First-principles data

* Ta4Co4AlGe3 in P-43m: r2SCAN shear modulus 90 GPa, Young's modulus 235 GPa
* C2 Nb1 Ti1 in No. 166: r2SCAN shear modulus 210 GPa, Young's modulus 507 GPa, Poisson ratio 0.21, density 6.39 g/cm³, hydrostatic bulk modulus 287 GPa, universal anisotropy index 0.05
* B2 RuGa: r2SCAN shear modulus 103 GPa, Young's modulus 269 GPa
* quaternary Heusler TaFeCoAl: r2SCAN shear modulus 125 GPa, Young's modulus 309 GPa